- Ag2ReCl6 (No. 162): DFT (r2SCAN) net magnetization 0.00 μB per atom
- Pd3Pt3Cu2 (No. 47): DFT (r2SCAN) Fermi-level DOS projected onto Pd 4d orbitals (per eV per Pd atom) 0.96, Fermi-level DOS projected onto Pt 5d orbitals (per eV per Pt atom) 1.04, Fermi-level DOS projected onto Cu 3d orbitals (per eV per Cu atom) 0.18
- TaNbO4 (No. 12): DFT (r2SCAN) elastic stiffness constant C46 -7.1 GPa
- Sn4TeS3 (No. 6): r2SCAN with spin–orbit coupling (remark: The undoped crystal's own electrons and holes change the coefficient by 10 μV/K or more up to 10¹⁸ per cm³ at 600 K and up to 10¹⁹ at 900 K, and the second set's often at heavier doping and lower temperature too. Those values hang on the gap, and on giving electrons and holes the same relaxation time. r2SCAN usually makes a gap too narrow. HSE06 gives these bands a gap of 0.66 eV) Seebeck coefficient along the maximum-conductivity direction at zero doping and T = 300 K 761 μV K⁻¹, Seebeck coefficient along the maximum-conductivity direction at zero doping and T = 600 K 419 μV K⁻¹, Seebeck coefficient along the maximum-conductivity direction at zero doping and T = 900 K 287 μV K⁻¹, undoped Seebeck coefficient along the second-best conducting direction at 300 K -415 μV K⁻¹, undoped Seebeck coefficient along the second-best conducting direction at 600 K -196 μV K⁻¹, undoped Seebeck coefficient along the second-best conducting direction at 900 K -132 μV K⁻¹